Calculated properties

HSE06 + SOC gives Hg1 S1 Sn1 (P3m1) a conductivity-to-relaxation-time ratio (undoped, a direction, 300 K) of 2.5e-05 ×10¹⁸ per Ω m s, a conductivity-to-relaxation-time ratio (undoped, a direction, 600 K) of 0.025 ×10¹⁸ per Ω m s, a conductivity-to-relaxation-time ratio (undoped, a direction, 900 K) of 0.31 ×10¹⁸ per Ω m s, a σc/τ (undoped, 300 K) of 6.7e-05 ×10¹⁸ per Ω m s, a σc/τ (undoped, 600 K) of 0.062 ×10¹⁸ per Ω m s and a σc/τ (undoped, 900 K) of 0.75 ×10¹⁸ per Ω m s. r2SCAN + SOC gives NaBa4CuO4(CO3)2 (I-42m) an undoped conductivity σ divided by scattering time τ at 900 K of 0.00076 ×10¹⁸ per Ω m s. HSE06 + SOC gives O3 Sn1 Tl2 (Pnma) a conductivity-to-relaxation-time ratio (undoped, a direction, 900 K) of 0.00016 ×10¹⁸ per Ω m s, an undoped electrical conductivity over relaxation time along the b axis at 900 K of 0.00069 ×10¹⁸ per Ω m s and a σc/τ (undoped, 900 K) of 0.00016 ×10¹⁸ per Ω m s. HSE06 + SOC predicts that Nb3TeI7 (P3m1) has an undoped conductivity σ divided by scattering time τ at 600 K of 0.00014 ×10¹⁸ per Ω m s and an undoped conductivity σ divided by scattering time τ at 900 K of 0.0077 ×10¹⁸ per Ω m s. HSE06 + SOC gives AgCuHgSnS4 (I-4) an undoped conductivity σ divided by scattering time τ at 600 K of 0.0044 ×10¹⁸ per Ω m s and an undoped conductivity σ divided by scattering time τ at 900 K of 0.086 ×10¹⁸ per Ω m s. r2SCAN + SOC predicts that Ba6TeSe2S3 (C2/m) has a ratio of electrical conductivity to relaxation time along the highest-conductivity axis at 900 K without doping of 5.6e-05 ×10¹⁸ per Ω m s, an undoped σ/τ along the second-best conducting axis at 900 K of 4.3e-05 ×10¹⁸ per Ω m s and a smallest eigenvalue of the σ/τ tensor at zero doping and 900 K of 3.4e-05 ×10¹⁸ per Ω m s. r2SCAN + SOC gives Ag5 P1 S4 Te2 (Amm2) (remark: The undoped crystal's own electrons and holes change the coefficient by 10 μV/K or more up to 10²⁰ per cm³ at 300 K, up to 10²¹ at 600 K and up to 10²¹ at 900 K, and the second set's often at heavier doping and lower temperature too. Those values, of which some even have their sign reversed, hang on the overlap, and on giving electrons and holes the same relaxation time. r2SCAN can close a real gap. HSE06 gives these bands a gap of 0.16 eV) a conductivity-to-relaxation-time ratio (undoped, a direction, 300 K) of 0.63 ×10¹⁸ per Ω m s, a conductivity-to-relaxation-time ratio (undoped, a direction, 600 K) of 1.4 ×10¹⁸ per Ω m s, a conductivity-to-relaxation-time ratio (undoped, a direction, 900 K) of 2.5 ×10¹⁸ per Ω m s, an undoped electrical conductivity over relaxation time along the b axis at 300 K of 2.0 ×10¹⁸ per Ω m s, an undoped electrical conductivity over relaxation time along the b axis at 600 K of 3.8 ×10¹⁸ per Ω m s and an undoped electrical conductivity over relaxation time along the b axis at 900 K of 5.8 ×10¹⁸ per Ω m s. HSE06 + SOC predicts that Rh3InSnSe2 (R-3m) has a conductivity-to-relaxation-time ratio (undoped, a direction, 300 K) of 58 ×10¹⁸ per Ω m s, a conductivity-to-relaxation-time ratio (undoped, a direction, 600 K) of 61 ×10¹⁸ per Ω m s, a conductivity-to-relaxation-time ratio (undoped, a direction, 900 K) of 67 ×10¹⁸ per Ω m s, a σc/τ (undoped, 300 K) of 49 ×10¹⁸ per Ω m s, a σc/τ (undoped, 600 K) of 52 ×10¹⁸ per Ω m s and a σc/τ (undoped, 900 K) of 58 ×10¹⁸ per Ω m s.